Computed values

With r2SCAN meta-GGA, we obtain for Ba3In2O6 (I4/mmm) (at 300 K) a lattice thermal conductivity of 2.4 W/(m K), an isotopically pure lattice thermal conductivity of 2.4 W/(m K), a lattice thermal conductivity in 100 nm grains of 2.0 W/(m K), a lattice thermal diffusivity of 1.2 mm²/s, an isochoric heat capacity of 2.08 MJ/(m³ K) and a heat capacity weighted anharmonic linewidth percent of frequency of 5.3.
Calculations on Tl<sub>2</sub>SrHgBr<sub>6</sub> (R3, No. 146) with r2SCAN+rVV10 yield an electron mass (in the ab plane) of 1.9 m_e and an electron mass (along c) of 1.3 m_e.
With DFT-LDA, we obtain for TiSn<sub>2</sub>S<sub>4</sub>Se<sub>2</sub> (C2/m, No. 12) (on the lattice of ZrSn2S4Se2) a density of states within about 0.2 eV of the Fermi level of 0.225 states/eV per atom.
With r2SCAN meta-GGA, we obtain for a (010)-oriented surface of BaY<sub>4</sub>Si<sub>5</sub>O<sub>17</sub> (P2<sub>1</sub>/m, No. 11) a surface energy of 1.2 J/m2.
Calculations on mobile electrons in LaSiP<sub>3</sub> (P2<sub>1</sub>/c, No. 14) with r2SCAN + SOC (remark: The undoped crystal's own electrons and holes change the coefficient by 10 μV/K or more up to 10¹⁸ per cm³ at 900 K, and the second set's often at heavier doping and lower temperature too. Those values hang on the gap, and on giving electrons and holes the same relaxation time. r2SCAN usually makes a gap too narrow. HSE06 gives these bands a gap of 1.27 eV) yield a Seebeck coefficient at 900 K (doping 1e+18 per cm³) of -488 μV/K, a Seebeck coefficient at 900 K (doping 1e+19 per cm³) of -488 μV/K, a Seebeck coefficient at 900 K (doping 1e+20 per cm³) of -303 μV/K and a Seebeck coefficient at 900 K (doping 1e+21 per cm³) of -139 μV/K.
Calculations on SbNTe (P2<sub>1</sub>/c, No. 14) (+2% biaxial strain in the (001) plane) with rVV10 (remark: without LO-TO splitting) yield a highest zone-center phonon frequency of 2287 cm-1.
With r2SCAN meta-GGA, we obtain for Ba<sub>4</sub>RhSbO<sub>8</sub> (Cmmm, No. 65) a field gradient Vzz (Rh) of -12.4 ×10²¹ V/m², a field gradient's asymmetry (Rh) of 0.01, a field gradient Vzz (Sb) of -10.7 ×10²¹ V/m², a field gradient's asymmetry (Sb) of 0.02, a quadrupole coupling size (Sb) of 140 MHz and a highest NQR line (Sb) of 42.1 MHz.
With r2SCAN+rVV10, we obtain for NdHoH<sub>2</sub>Cl<sub>4</sub> (P-6m2, No. 187) a distance to the next valence band of 0.38 eV.
Calculations on Y<sub>2</sub>ScRh<sub>3</sub> (P4/mmm, No. 123) with r2SCAN meta-GGA yield a colour CIELAB (L*) of 73, a colour CIELAB (a*) of 4, a colour CIELAB (b*) of 17 and a colour CIELAB (C*) of 18.
With r2SCAN+rVV10, we obtain for BiCdSe<sub>2</sub>I (C2/m, No. 12) an elastic constant (C44) of 16.0 GPa, an elastic constant (C55) of 19.0 GPa, an elastic constant (C66) of 25.7 GPa, an elastic constant (C15) of 3.2 GPa, an elastic constant (C25) of 3.5 GPa and an elastic constant (C35) of -2.7 GPa.
Calculations on an amorphous Ge<sub>0.4</sub>Zr<sub>0.6</sub>O<sub>2</sub>/3C-SiC gate stack with r2SCAN meta-GGA (remark: a learned potential made the glass; this method failed its lab check) yield an insulator density of 4.411 g/cm³ and an insulator's optical permittivity of 3.537.
With r2SCAN meta-GGA, we obtain for Pt4Ag (I4/m) (remark: without LO-TO splitting) a highest zone-center phonon frequency of 188 cm-1.
Calculations on a Ba/amorphous Al<sub>2</sub>O<sub>3</sub> gate stack with r2SCAN with HSE06 band edges (remark: a learned potential made the glass; doubtful) yield a hole barrier of 5.022 eV.
With HSE06 hybrid DFT, we obtain for ZrSe<sub>2</sub>Br<sub>2</sub> (C2/m, No. 12) a computed band gap of 1.9 eV.
Calculations on NaLi<sub>2</sub>AsI<sub>6</sub> (R3, No. 146) with r2SCAN+rVV10 shifted to the HSE06 gap yield a refractive index at 589 nm (across c) of 2.68 and a refractive index at 589 nm (along c) of 2.66.
With r2SCAN+U, we obtain for Bi<sub>2</sub>ScCrO<sub>6</sub> (P2<sub>1</sub>/c, No. 14) a distance to the next valence band of its spin of 0.15 eV.
With r2SCAN+rVV10, we obtain for TiAsSe4 (C2/m) a band centre from the Fermi level (filled shells, Se 4p) of -2.53 eV.
With r2SCAN meta-GGA, we obtain for Zr<sub>2</sub>CoNiGeSb (P2<sub>1</sub>/m, No. 11) a density of 8.17 g/cm³, an energy above competing phases of 121 meV/atom, a cohesive energy of 5.22 eV/atom and a states at Fermi level of 0.44 per eV per atom.
Calculations on K5NaCe2(SO4)6 (C2/m) with r2SCAN+U yield an electron density of states mass of 33 m_e, an effective density of conduction states at 300 K of 4.7e+21 per cm³, a distance to the next conduction band of its spin of 0.00 eV, a distance to the conduction bottom of the other spin of 0.89 eV, a hole density of states mass of 27 m_e and an effective density of valence states at 300 K of 3.5e+21 per cm³.
Calculations on Fr4K2ICl5 (P-3m1) (at 6 GPa) with r2SCAN meta-GGA yield a mean electron effective mass of 0.42 m_e.
With r2SCAN+rVV10, we obtain for Fm-3m Al(100) on C2/m Ga2O3(100) a shortest distance across of 1.87 Å and an interface dipole of 0.415 eV.
With r2SCAN+rVV10, we obtain for Pr<sub>4</sub>AsS<sub>3</sub> (Pm-3m, No. 221) a density of 6.05 g/cm³, an energy above competing phases of 1 meV/atom and a states at Fermi level of 0.40 per eV per atom.
With DFT (PBEsol), we obtain for AlB<sub>5</sub>P<sub>5</sub>As (Pm, No. 6) a formation energy of -0.2 eV/atom.
Calculations on CaAg2S2 (P-3m1) with SCAN+rVV10 yield a hole mass (harmonic mean over directions) of 0.782 m_e.